Formula	Space group	Method	Fermi-level density of states [per eV per atom]
AlAu2Sc	P6_3/mmc	DFT-r2SCAN	0.50
La6Sn2CO	Fm-3m	DFT-r2SCAN	0.56
TaBaS3	Pnma	DFT-r2SCAN	0.29
ordered Sr0.5Ca0.5Y	P4mm	DFT-r2SCAN	0.82
SnAu2Pd3	Cmmm	DFT-r2SCAN	0.32
Au2Ca	Imma	DFT-r2SCAN	0.30
Mn2Pd2PtAu2	C2/m	DFT-r2SCAN	0.35
EuLaH5	I4_1md	DFT-r2SCAN	0.38
IrSr2N	P4/mmm	r2SCAN+rVV10	0.53
NiCaAs2	P4/nmm	DFT-r2SCAN	0.52
Sn2Cu4Hf3	P-62m	DFT-r2SCAN	0.35
Sn2Y2Sr2O	I4/mmm	DFT-r2SCAN	0.062
Cu6RhNi	Amm2	DFT-r2SCAN	0.48
MnFeNiSn	F-43m	DFT-r2SCAN	0.44
Mg2PdAl3	R-3m	DFT-r2SCAN	0.34
ZnAgMg2Ba	I4mm	DFT-r2SCAN	0.69
Zn2Rh3Zr2	C2/m	DFT-r2SCAN	0.39
NbHf2C3	Pnma	DFT-r2SCAN	0.24
Ru2CrScC	P4/mmm	DFT-r2SCAN	0.19
SnAl7Sr2	P-4m2	DFT-r2SCAN	0.24
IrNiTe6	R-3	DFT-r2SCAN	0.56
SnLaSb2	P4/nmm	r2SCAN+rVV10	0.54
ScGdGe	I4/mmm	DFT-r2SCAN	0.44
SrCaAu4Zn2	R-3m	DFT-r2SCAN	0.40